Computed values

| Formula | Symmetry | Case | experimental value | Functional | Remark | Result |
|---|---|---|---|---|---|---|
| Au | - | Zr$_\text{Au}$, 1 in 27 | - | r²SCAN+SOC | doubtful | energy of substitution -1.61 eV |
| Pd4Te | Fdd2 | - | - | r2SCAN | - | Fermi-level density of states 0.65 per eV per atom |
| SrCu2SiSe4 | I222 | - | - | r2SCAN | - | Cu quadrupolar coupling magnitude 40.3 MHz; highest ν$_{NQR}$(Cu) 20.3 MHz; EFG tensor eigenvalue V$_{zz}$ for Si 0.28 ×10²¹ V/m²; η$_Q$(Si) 0.17; EFG tensor eigenvalue V$_{zz}$ for Se 23.5 ×10²¹ V/m²; η$_Q$(Se) 0.56 |
| Nb5 Rh1 Ta6 | Immm | - | - | r2SCAN | - | colour parameter L* 81; color coordinate a* 2; b* (CIELAB color) 4; colour coordinate C* (CIELAB) 5 |
| Ag1 Au2 F12 | P-1 | - | - | HSE06 | - | largest magnitude of the magnetisation integrated over one Ag-centred atomic sphere 0.65 Bohr magnetons |
| Ga4AlAs5 | I-4 | - | - | PET-OMAD-S (machine-learned potential) | without LO-TO splitting | highest Γ-point phonon frequency 336 cm-1 |
| Li5 O5 Ta1 | C2/m | - | - | HSE06 | - | calculated smallest direct gap 5.52 eV; calculated band gap in the presence of spin-orbit coupling 5.36 eV |
| Ir2 Ni1 Pt1 | I-4m2 | - | - | r2SCAN | - | ΔE$_f$ 0.00 eV/atom |
| Nb2CoB2 | P4/mbm | - | - | r2SCAN | - | atomic volume 11.3 A^3/atom |
| LaNi2Sn2 | P21/m | - | - | r2SCAN | - | La 5d contribution to N(E$_F$) in states per eV per La atom 0.75; La 4f contribution to N(E$_F$) in states per eV per La atom 0.091; Ni 3d contribution to N(E$_F$) in states per eV per Ni atom 0.59; Sn 5s contribution to N(E$_F$) in states per eV per Sn atom 0.041; Sn 5p contribution to N(E$_F$) in states per eV per Sn atom 0.39 |
| claudetite (As$_2$O$_3$) | - | on the r2SCAN+rVV10 structure | band gap 4.0 eV (monoclinic) | PBEsol-1/2 | - | calculated smallest direct gap 4.53 eV |
| C$_{14}$H$_{20}$O$_2$ | P-1 | - | - | r²SCAN+rVV10 | - | density ρ 1.23 g cm⁻³ |
| B1 Se1 | R-3m | - | - | HSE06+D3(BJ) | - | calculated E$_g$^dir 3.955 eV |
| Cd1 Pb3 S6 Sn2 | Pm | at 3 GPa | - | SevenNet-0 (machine-learned potential) | - | lowest optical-branch frequency at the BZ center (negative for an imaginary mode) 28.35 cm-1 |
| Ag1 Cl6 Pu1 Rb1 | P-31c | - | - | r²SCAN+rVV10 | - | magnetization M 0.44 μ_B/atom |
| Fe2CoNi | Pmmm | - | - | r2SCAN | - | bulk modulus B$_0$ 190 GPa |
| Al1 Ba2 Cu2 F11 | P3$_2$ | - | - | r2SCAN | - | elastic constant C$_{15}$ 0.9 GPa |
| Hf4 Rh1 Ru3 | Pmmm | - | - | r2SCAN | - | unscreened intraband plasma energy 4.41 eV; lowest principal unscreened plasma frequency 4.18 eV; position of the lowest plasmon resonance 12.57 eV; solar absorptance at zero transmittance 47 %; luminous transmittance of a 10 nm thick film 28 %; bandwidth of hyperbolic dispersion 0.00 eV |
| As4 Cr1 Fe3 | Pm | - | - | r2SCAN | - | largest local moment 2.58 Bohr magnetons; volume magnetization μ$_{0M}$ 0.00 T; abs(P(E$_F$)) 0.00 %; energy of the lowest non-ferromagnetic order relative to the ferromagnetic state -41 meV per magnetic atom |
| La2Ni3RhGa4 | P-4m2 | - | - | r2SCAN | - | ħω_p 3.86 eV; v$_F$,rms 4.09 ×10⁵ m/s; product of electrical resistivity ρ and carrier mean free path λ 14.2 ×10⁻¹⁶ Ω m²; smallest principal plasma frequency 2.62 eV; highest plasma frequency ω$_p$ in any direction 4.35 eV; ρλ product along the best axis 11.1 ×10⁻¹⁶ Ω m² |
| C$_{12}$H$_{12}$Br$_2$CdN$_4$O$_6$ | Fdd2 | - | - | r²SCAN+rVV10 | - | nearest-neighbour C–H distance 1.08 Å; nearest-neighbour O–N distance 1.23 Å; closest C–C contact distance 1.37 Å; nearest-neighbour Cd–O distance 2.35 Å; nearest-neighbour H–Br distance 2.67 Å |
| C18H20N4O6 | P-1 | - | - | r²SCAN+rVV10 | - | ΔE$_{hull}$ 176 meV per atom; E$_{coh}$ 4.94 eV/atom; density ρ 1.53 g cm⁻³ |
| Rh6B3As | P21/m | - | - | r2SCAN | - | ħω_p 1.93 eV; v$_F$,rms 2.05 ×10⁵ m/s; product of electrical resistivity ρ and carrier mean free path λ 29.7 ×10⁻¹⁶ Ω m²; smallest principal plasma frequency 1.18 eV; highest plasma frequency ω$_p$ in any direction 2.31 eV; ρλ product along the best axis 20.4 ×10⁻¹⁶ Ω m² |
| Rh2O3(II)-type In$_2$O$_3$ | - | - | - | r2SCAN | - | In rms displacement from equilibrium along a, ⟨u_a²⟩^(1/2), at 298 K 0.066 Å; r.m.s. amplitude of vibration of indium parallel to the b axis at 298 K 0.063 Å; rms vibrational amplitude of indium in the c direction at 298 K 0.064 Å; O rms displacement from equilibrium along a, ⟨u_a²⟩^(1/2), at 298 K 0.075 Å; r.m.s. amplitude of vibration of oxygen parallel to the b axis at 298 K 0.072 Å; rms vibrational amplitude of oxygen in the c direction at 298 K 0.074 Å |